Simulation summary

ZrOsCoGa in F-43m; PBEsol+DMFT; electronic heat capacity coefficient γ: 1.772 mJ/(mol K²)
WRhAl in P3112; PBEsol+DMFT; electronic heat capacity coefficient γ: 3.921 mJ/(mol K²)
Sc3RuAl3Sn2 in #189; PBEsol+DMFT; electronic heat capacity coefficient γ: 7.839 mJ/(mol K²)
Pd8CuSi2(001) surface in #71, film 11.4 angstroms in thickness; PBEsol+DMFT; electronic heat capacity coefficient γ: 7.38 mJ/(mol K²)